Computed values

Compound  Symmetry  Functional  Remark  Result
Hf3Te2SeH3I3  Cm, monoclinic  r2SCAN+D3(BJ)  -  unit cell volume (24 atoms) 530.2 Å³
Pt3In7  Im-3m, cubic  DFT-PBEsol  -  unit cell volume 839.5 Å³; number of formula units Z 4
V2Ru2CoPt3  Fmmm, orthorhombic  DFT-r2SCAN  -  unit cell volume 433.2 Å³; number of atoms in the cell 32; volume per atom 13.54 Å³
Mo2S2SeTe  Pm  rVV10  -  unit cell volume 127.8 Å³; number of atoms in the cell 6; volume per atom 21.30 Å³
CaBrCl  Cmmm, orthorhombic  DFT-r2SCAN  -  unit cell volume 372.3 Å³; number of atoms in the cell 12
CeAl  Cmcm, orthorhombic  CHGNet 0.3.0 (machine-learned potential)  -  unit cell volume 367.3 Å³; number of formula units Z 8; volume per atom 22.95 Å³
U2Co3Si  P6_3/mmc, hexagonal  DFT (LDA)  -  unit cell volume (Z = 2) 159.7 Å³
Ti4CP2N  P-3m1  DFT-PBEsol  -  unit cell volume 96.28 Å³; number of atoms in the cell 8; volume per atom 12.03 Å³
Co3Pt  I4/mmm  DFT-PBEsol  -  unit cell volume 93.50 Å³; number of atoms in the cell 8; volume per atom 11.69 Å³
Pr2NiSn6  Cmmm, orthorhombic  DFT-r2SCAN  -  unit cell volume (Z = 2) 464.8 Å³
Th4Co2Si5  Cmmm, orthorhombic  DFT-r2SCAN  -  unit cell volume (44 atoms) 930.2 Å³
Na5PO4Te  P4/nmm  DFT-PBEsol  -  unit cell volume 416.1 Å³; number of atoms in the cell 22; volume per atom 18.91 Å³
ScSbTe3  R3m, rhombohedral  r2SCANh  -  unit cell volume (hexagonal axes, 15 atoms) 479.7 Å³; volume per atom 31.98 Å³
LaMn2  Fd-3m, cubic  SevenNet-l3i5 (machine-learned potential)  not the ground state  unit cell volume 426.9 Å³; number of atoms in the cell 24
Cd7Sn2  P-31m  DFT-r2SCAN  -  unit cell volume 210.2 Å³; number of formula units Z 1
SrCaPbTiO6  I-4, tetragonal  DFT-PBEsol  -  unit cell volume (20 atoms) 255.1 Å³; volume per atom 12.76 Å³
NbZrTi2O8  Imm2, orthorhombic  SevenNet-0 (machine-learned potential)  -  unit cell volume (Z = 2) 282.7 Å³
CoNiGeSi  Pmm2, orthorhombic  PET-OMat-S (machine-learned potential)  doubtful: it relaxed to a cell whose proportions differ from the given one's by over 8%  unit cell volume 49.05 Å³; number of atoms in the cell 4; volume per atom 12.26 Å³
CuO  P42/mmc  DFT-r2SCAN  -  unit cell volume 42.93 Å³; number of atoms in the cell 4
CrS2  Pa-3, cubic  DFT-HSE06  -  unit cell volume (12 atoms) 192.5 Å³
Zr2N2S  I4/mmm  PET-MAD-S 1.6 (machine-learned potential)  -  unit cell volume 206.6 Å³; number of formula units Z 2
TaCuZn2  P4/mmm  vdW-DF-C09  -  unit cell volume (Z = 1) 55.49 Å³; volume per atom 13.87 Å³
Sb  I41/amd  DFT-PBEsol  -  unit cell volume 112.9 Å³; number of atoms in the cell 4
PdCuAl2  Fm-3m, cubic  r2SCANh  -  unit cell volume (16 atoms) 217.0 Å³